Simulation summary

Formula  Symmetry  Functional  Remark  Result
YNiO3  Pnma  r²SCAN  -  unit cell volume (20 atoms) 210.2 Å³
MgHgCdSe3  P3m1  DFT-LDA  -  cell volume 326.5 Å³; number of atoms in the cell 12
ordered ZnSe0.25S0.25Te0.5  P-42m  PBE+D4  -  volume of the conventional unit cell 198.0 Å³; number of atoms in the cell 8; volume per atom 24.75 Å³
CdZnSnSe4  I-4  GGA-PBEsol  -  unit cell volume 369.8 Å³; number of atoms in the cell 14
PbCaTi2O6  P4/mmm  MACE-MPA-0 (machine-learned potential)  -  cell volume V 121.3 Å³; number of formula units Z 1
LaNi2As2  P4/nmm  r²SCAN  -  volume of the conventional unit cell (Z = 2) 170.3 Å³; volume per atom 17.03 Å³
Ti4Cu2In5  I4/mmm  r²SCAN  -  unit cell volume 408.1 Å³; number of formula units Z 2
KCrMoF7  Cm  r2SCAN+U  -  unit-cell volume (20 atoms) 274.0 Å³; volume per atom 13.70 Å³
As<sub>2</sub>TeSe<sub>2</sub>  R3m  r2SCAN+rVV10  -  unit cell volume (hexagonal axes, Z = 3) 371.1 Å³
Ni<sub>4</sub>Ru<sub>3</sub>CoSi<sub>4</sub>  Pm  MACE-MPA-0 (machine-learned potential)  -  cell volume V (12 atoms) 140.9 Å³; volume per atom 11.74 Å³
TiNiAl4  F222  r²SCAN  -  cell volume (Z = 4) 354.9 Å³; volume per atom 14.79 Å³
SiO2  P212121  BKS (force field)  -  unit cell volume (24 atoms) 316.3 Å³; volume per atom 13.18 Å³
cadmium(II) iodide  P4<sub>2</sub>/nmc  r2SCAN+D3(BJ)  doubtful  unit-cell volume 247.2 Å³; number of atoms in the cell 6
strontium pyroborate  P2<sub>1</sub>  GGA-PBE  -  cell volume V (Z = 2) 254.5 Å³
WSc<sub>2</sub>C<sub>3</sub>  C2/m  r²SCAN  -  unit cell volume 275.3 Å³; number of formula units Z 4
Ga<sub>2</sub>AsN  P-4m2  DFT-LDA  -  volume of the conventional unit cell 65.02 Å³; number of atoms in the cell 4
SnSi11  Pmm2  r²SCAN  -  unit cell volume 253.7 Å³; number of formula units Z 1
Al<sub>4</sub>CuRu  I422  r²SCAN  -  unit cell volume (12 atoms) 181.6 Å³
TaLi<sub>5</sub>O<sub>5</sub>  C2/m  GGA-PBE  -  unit cell volume 219.8 Å³; number of atoms in the cell 22; volume per atom 9.989 Å³
Ge4SSe3  Pm  r2SCAN+rVV10  -  cell volume V 184.4 Å³; number of formula units Z 1
ZnMgO<sub>2</sub>  Cm  PBE+D3  -  unit cell volume 197.4 Å³; number of formula units Z 4; volume per atom 12.34 Å³
PtNiCl<sub>6</sub>  R-3  r2SCAN+rVV10  -  unit cell volume (hexagonal axes) 481.4 Å³; number of formula units Z 3
C<sub>14</sub>H<sub>22</sub>Cl<sub>2</sub>Cu<sub>2</sub>N<sub>4</sub>O<sub>2</sub>  P-1  r2SCAN+D3(BJ)  -  unit-cell volume 427.1 Å³; number of atoms in the cell 46
Mn2CoNi  Fm-3m  r²SCAN  -  volume of the conventional unit cell (Z = 4) 191.5 Å³